DFT results

ZrS3 (P21/m), (101) surface, ending in S over ZrS, S and S by r2SCAN+rVV10 => computed band gap at the surface 1.44 eV
Zr2BaGeO (P4/nmm, No. 129) by DFT-r2SCAN (remark: the magnetic order is undecided) => magnetization M 0.03 μB per atom
ordered In0.5Ga0.5As0.5P0.5 (R3m, No. 160), absolute temperature 600 K by r2SCAN+rVV10 => lattice thermal conductivity κ_L 9.2 W/(m·K), monoisotopic lattice thermal conductivity 9.2 W/(m·K), lattice thermal conductivity at a grain size of 100 nm 4.7 W/(m·K), lattice thermal diffusivity 5.4 mm²/s, constant-volume heat capacity 1.69 MJ/(m³ K), heat-capacity-weighted anharmonic linewidth (% of frequency) 2.3
MgCN2 (R-3m), -1% uniaxial strain along [11-20] by HSE06+BSE => binding energy of the lowest zero-momentum exciton 1.551 eV, n(589 nm) with excitonic effects 1.927
Mg2Cd3TeS4 (Cmc21), temperature: 300 by Boltzmann equation in r2SCAN => orientation-averaged phonon thermal conductivity at 300 K from r²SCAN Boltzmann transport calculations 3.20 W/(m·K), smallest principal value of the lattice thermal conductivity tensor at 300 K from the Boltzmann transport equation with r²SCAN 2.53 W/(m·K), highest-to-lowest directional ratio of lattice thermal conductivity κ_l at 300 K obtained by solving the BTE with r2SCAN force constants 1.62, mean ratio of phonon line width to phonon frequency at 300 K (DFT-BTE, r2SCAN) 1.56 %, relative coherence contribution to the lattice thermal conductivity at 300 K (BTE, r2SCAN) 4.36 %
ThNa2As2 (P-3m1, No. 164) by r2SCAN+SOC => average volume per atom 26.3 Å^3/atom
ordered Ba0.5Sr0.5InGe (P-3m1, No. 164) by DFT-r2SCAN => single-crystal elastic constant C11 95.8 GPa, single-crystal elastic constant C12 23.5 GPa, single-crystal elastic constant C13 20.9 GPa, single-crystal elastic constant C33 58.0 GPa, single-crystal elastic constant C44 30.1 GPa, single-crystal elastic constant C14 -9.5 GPa
1L-ZrS2 on a TaC (100) electrode by r2SCAN+rVV10 with HSE06 band edges (remark: this method failed a lab check: a barrier's change between two contacts, against spectra) => Φ_Bn 0.311 eV, Φ_Bp 1.675 eV
BaVOF5 (Pbcm) by DFT-r2SCAN => F 2p PDOS per atom integrated over occupied states 5.6, occupied F 2p band centre relative to the VBM -1.96 eV
MoWO4 (P-421m) by DFT-PBEsol => C33 448.1 GPa, C44 134.6 GPa, Poisson's ratio (Voigt–Reuss–Hill average) 0.291
HgLiFrS2 (I-4m2, No. 119), applied [110]–[001] shear of +1.5% by DFT-PBEsol => computed E_g 1.12 eV
Pd in the Cu matrix (T = 450 K) by DFT-r2SCAN => free energy of grain boundary segregation -0.199 eV, segregation energy at the most favourable site -0.374 eV, solute misfit volume 4.03 Å3